[PET-MAD-S 1.6 (machine-learned potential)] MgCd2Hg2Se5 [C2]: atomic volume = 29 Å^3/atom
[r2SCAN] Ga6NP5 [P3m1, trigonal], (0001) biaxial strain, ε = +1%: lattice parameter a = 3.797 angstrom, cell length c = 18.30 angstrom, D_calc = 4.268 g/cc, mean nearest-neighbor separation = 2.267 angstrom, shortest Ga–neighbor distance in the first coordination shell = 1.959 angstrom, longest center-to-vertex distance in the Ga coordination polyhedron = 2.353 angstrom
[r²SCAN+rVV10] Y5GeBi4 [I4/m]: centre of gravity of the occupied Bi 6s states with respect to the Fermi energy = -10.36 eV, Bi 6p orbital occupancy per atom = 3.8, centre of gravity of the occupied Bi 6p states with respect to the Fermi energy = -1.81 eV
[r2SCAN] Tl2AlGe3SiBO12 [I-4, tetragonal]: incompressibility = 55 GPa
[HSE06] Cd2ZnTe2Se [Cmc2_1, orthorhombic], N-on-Te substitution (N_Te): (1-/0) thermodynamic transition level above the valence band edge = 0.06 eV, (1-/0) thermodynamic transition level below the conduction band edge = 1.69 eV
[r²SCAN+rVV10] CuAlS2(110) on top of cubic SrZrO3(110): work of interfacial separation = 1.42 J/m^2, shortest film–substrate distance = 1.73 angstrom, dipole potential step across the interface = 1.07 eV
[HSE06] MgHg4STe4 [Imm2, orthorhombic], neutral S vacancy (V_S), simulation box of 50 atoms: calculated largest gap near EF = 0.816 eV, calculated energy gap between occupied and unoccupied states = 0.816 eV
[r2SCAN] Li2RuCdH6 [Cm, monoclinic]: hole effective mass at 5° from the c axis = 1.4 m₀, mh* along b = 15 m₀, hole mass 5° off the bc-plane normal = 27 m₀
[r2SCAN] Rh2SnP [P21/c]: atomic volume = 16 Å^3/atom
[r²SCAN+rVV10 shifted to the HSE06 gap] K3SnTe3 [P21/c]: calculated optical absorption onset relative to Eg = 0.05 eV, direct absorption onset at α = 10 μm⁻¹ = 2.32 eV, limiting efficiency of a 0.5-micrometre-thick solar cell based on the direct absorption spectrum = 20.6 %
[r2SCAN] NaNbO3 (sodium metaniobate) [Pna2_1, orthorhombic]: mean vibrational wavenumber of the Na sublattice = 175 cm⁻¹, mean vibrational wavenumber of the Nb sublattice = 248 cm⁻¹, mean vibrational wavenumber of the O sublattice = 410 cm⁻¹
[r2SCAN] Cu2CdGeSeS3 [Cm, monoclinic]: incompressibility = 74 GPa